With time-dependent r²SCAN, we obtain for U$_2$Ru$_3$P (R-3m, #166) a main EELS peak energy (TDDFT) of 30.7 eV.
With time-dependent r²SCAN, we obtain for Zn(SCN)$_2$ (C2/m, #12) a main EELS peak energy (TDDFT) of 19.9 eV.
Calculations on Zr$_2$GeSi$_3$ (C222$_1$, #20) with time-dependent r²SCAN yield a main EELS peak energy (TDDFT) of 18.5 eV.